When K2MnCl6 in Fm-3m is calculated with r²SCAN+U, the electron DOS mass m_de is 1.3 m_e, the effective density of states in the conduction band at room temperature is 3.8e+19 per cm³, the energy distance to the next-lowest conduction band with the same spin orientation is 0.30 eV, the effective mass (holes) is 1.9 m_e, the hole DOS mass m_dh is 7.2 m_e and the valence-band effective DOS at room temperature is 4.8e+20 per cm³.

We ran r²SCAN+rVV10 on Pb(NH3)2Cl2 in C2/m and found that its nearest-neighbour N–H distance is 1.02 Å, its nearest-neighbour H–Cl distance is 2.44 Å and its nearest-neighbour Pb–N distance is 2.65 Å.

We ran r2SCAN meta-GGA on Eu3Ga2 in C2/c and found that its imaginary part of the interband dielectric function at 3 eV is 8.2 and its imaginary part of the interband dielectric function at 5 eV is 6.9.

When Mg4PdPt5 in Pmmm is calculated with r2SCAN meta-GGA, the elastic shear modulus is 62.7 GPa, the elastic modulus is 166 GPa, the Poisson's coefficient ν is 0.32, the ρ_calc is 12.7 g/cc, the modulus of hydrostatic compression is 152 GPa and the Ranganathan–Ostoja-Starzewski anisotropy index is 0.86.

We ran DFT-LDA on ordered AlAs0.2Sb0.8 in Cm and found that its orientationally averaged effective hole mass (harmonic average) is 0.206 m_e.

When Ca2GdSbO6 in Pc is calculated with r2SCAN meta-GGA, the calculated minimum direct band gap is 4.82 eV and the calculated SOC-corrected band gap is 4.54 eV. Experiment gives Ca2GdSbO6 (monoclinic double perovskite, P21/c) an optical gap of 4.7 eV (powder, diffuse reflectance).

We ran r2SCAN meta-GGA on Mg4In5Bi in Pmmm and found that its maximum ρλ over the transport axes is 12.2 ×10⁻¹⁶ Ω m².

We ran r²SCAN+rVV10 on Cs2HgOH in P2_1/m and found that its real part ε_1 of the complex permittivity for 633 nm light is 0.82 and its imaginary dielectric function ε_2(633 nm) is 1.2.

We ran DFT (PBEsol) on Fr2NaGaF6 in Fm-3m and found that its min. optical phonon freq. at Γ (imag. as negative) is 62.37 cm^-1, its ε_∞ (isotropic average) is 2.506, its direction-averaged n(0) is 1.583 and its double refraction (n_e − n_o) is 0.000.

When P2O3 in P2_1 is calculated with r²SCAN+rVV10, the electron effective mass along an axis tilted 4 degrees from [10−1] is 0.68 m_e, the electron m* (∥ b) is 2.3 m_e and the electron effective mass along an axis tilted 2 degrees from [101] is 5.4 m_e.

When BaCaSnSb2 in Cmc21 is calculated with r²SCAN+rVV10, the elastic shear modulus is 15.6 GPa, the elastic modulus is 40.3 GPa, the Poisson's coefficient ν is 0.29, the ρ_calc is 5.13 g/cc, the modulus of hydrostatic compression is 31.5 GPa and the Ranganathan–Ostoja-Starzewski anisotropy index is 0.42.

When PbGa2Br2Cl2 in C2/m is calculated with r²SCAN+rVV10, the main component V_zz of the EFG tensor at Br is 10.8 ×10²¹ V/m², the electric field gradient asymmetry η at the bromine nucleus is 0.35, the magnitude of e²qQ/h at the Br site is 80.4 MHz, the highest zero-field quadrupole resonance frequency of the Br nuclei is 41.0 MHz, the main component V_zz of the EFG tensor at Cl is -5.35 ×10²¹ V/m² and the electric field gradient asymmetry η at the chlorine nucleus is 0.28.